DFT results

[r2SCAN meta-GGA] Zr₂CoIrAs₂ (space group Pm): theoretical direct gap Eg,dir with spin-orbit coupling included = 1.27 eV
[r2SCAN meta-GGA] KRa₂BiO₅ (space group Immm): theoretical direct gap Eg,dir with spin-orbit coupling included = 1.81 eV
[r2SCAN meta-GGA] KTl3Cr2O8 (space group P-3m1): theoretical direct gap Eg,dir with spin-orbit coupling included = 2.60 eV
[r2SCAN+rVV10] HgCd₃Cl₈ (space group R-3m): theoretical direct gap Eg,dir with spin-orbit coupling included = 2.86 eV